VMoTe4 [P-6m2] | r2SCAN+rVV10 | formation energy per atom: -0.36 eV/atom
PuCs3Cl7 [Cm] | r2SCAN+U | formation energy per atom: -2.21 eV/atom
CaS2 (calcium disulfide) [I4/mcm] | r²SCAN | formation energy per atom: -1.60 eV/atom
LiSi2P3 [Imm2] | r²SCAN | formation energy per atom: -0.37 eV/atom
Al6Cu3Pt [P3m1] | SevenNet-0 (machine-learned potential) | formation energy per atom: -0.41 eV/atom
CuIrY [Imma] | r²SCAN | formation energy per atom: -0.60 eV/atom
P-phase sodium niobate [Pbcm] | vdW-DF3-opt2 | formation energy per atom: -2.69 eV/atom; vs observed: formation enthalpy -1287 kJ/mol (orthorhombic, 298 K)
AlB2N2P [P3m1] | rVV10 | formation energy per atom: -0.49 eV/atom